Simulation summary

DFT (r2SCAN) gives N on B's site next to N on B's site in h-BN [P63/mmc] an association energy for N(B)^• + N(B)^• ⇌ (N(B)–N(B))^•• (positive = bound) of -0.96 eV, an association energy for N(B)^× + N(B)^• ⇌ (N(B)–N(B))^• (positive = bound) of 0.15 eV and an association energy for N(B)^× + N(B)^× ⇌ (N(B)–N(B))^× (positive = bound) of 0.13 eV. r2SCAN+rVV10 predicts that Fm-3m SrF2(111) on Pnma SrV2O6(100), fit 2 has a W_sep of 0.159 J/m², a d_min (film–substrate) of 2.62 angstrom and an interface dipole Δ of 0.301 eV. DFT-PBEsol gives the (0001) Fe3Pt surface [P63/mmc, hexagonal] (14.9 Å film) a net magnetization of 2.06 Bohr magnetons per atom. DFT (r2SCAN) predicts that Ca7In3O2 [Cmmm, orthorhombic] has an average Ca Bader charge of 1.32 e, an average In Bader charge of -2.04 e and an average O Bader charge of -1.58 e. r2SCAN+rVV10 gives Sr2La4Bi3N2 [I4/mmm] a volume of 30.4 Å^3/atom. DFT (r2SCAN) predicts that Hf2Fe5GaB2 [Pbam, orthorhombic] has a volume of 11.8 Å^3/atom. DFT (r2SCAN) predicts that Ca8AgAu3 [P422, tetragonal] has a volume of 29.8 Å^3/atom. DFT (r2SCAN) predicts that La2Cu2O2TeS [P4mm] has a B/G ratio of 2.35, a longitudinal wave velocity of 4.37 km/s, a shear sound velocity of 2.28 km/s, an average sound velocity of 2.55 km/s, a θ_D of 286 K and a theoretical minimum κ_L of 0.71 W/mK. DFT (r2SCAN) predicts that Na3Ca2TaS6 [C2/m, monoclinic] has an energy separation between the two highest valence bands of 0.00 eV. DFT (r2SCAN) predicts that CsSnTe2S [P1, triclinic] has a relative permittivity ε_r (electronic contribution, averaged over directions) of 6.762 and an orientationally averaged refractive index in the long-wavelength limit of 2.600. DFT (r2SCAN) gives ordered Ta0.5Nb0.5S2 [P-3m1, trigonal] (-1% biaxial strain in the (0001) plane) a density of states N(E) averaged over approximately E_F ± 0.4 eV of 0.637 states/eV per atom. r2SCAN+rVV10 predicts that Pbcn CaNb2O6(100) on I4/mcm Ba3SiO5(110) has a W_sep of 2.12 J/m², a d_min (film–substrate) of 2.30 angstrom and an interface dipole Δ of -0.94 eV.